Calculated properties

MACE-MPA-0 (machine-learned potential) gives Pt3RuNi4 (space group Pmm2, No. 25) a unit cell volume (8 atoms) of 106.0 Å³ and a volume per atom of 13.25 Å³.

DFT-PBE gives FeGaF5 (space group C2/m) a cell volume V (Z = 2) of 186.1 Å³.

rSCAN gives PbS (space group Pm-3m, No. 221) a cell volume of 47.87 Å³, a number of formula units Z of 1 and a volume per atom of 23.94 Å³.

DFT (r2SCAN) gives InGa5N4As2 (space group P1) a conventional cell volume (12 atoms) of 182.3 Å³.

PET-MAD-S 1.6 (machine-learned potential) predicts that Pb4MgS3Se2 (space group I4mm) has a unit cell volume of 528.5 Å³ and a number of formula units Z of 2.

r2SCAN+D3(BJ) gives C20H28Br2O4 (space group P21/c, No. 14) a cell volume (Z = 2) of 1025 Å³.

DFT-PBE gives NaCl-type FeN (remark: not the ground state) a unit cell volume (8 atoms) of 66.98 Å³.

DFT (r2SCAN) predicts that SrZrN2 (space group R-3m, No. 166) has a volume of the conventional unit cell (hexagonal axes) of 174.9 Å³ and a number of formula units Z of 3.

DFT-PBE gives CdPtSe2 (space group P-3m1) a unit cell volume (4 atoms) of 103.4 Å³.

DFT (r2SCAN) gives Be (space group P63/mmc, No. 194) a unit cell volume of 16.02 Å³, a number of atoms in the cell of 2 and a volume per atom of 8.009 Å³.

hybrid DFT (HSE06) predicts that MgIr2Sn2 (space group P-3m1, No. 164) has a unit-cell volume of 93.12 Å³ and a number of atoms in the cell of 5.

DFT (r2SCAN) predicts that MnRh5Ga6 (space group Immm, No. 71) has a unit cell volume (24 atoms) of 318.3 Å³.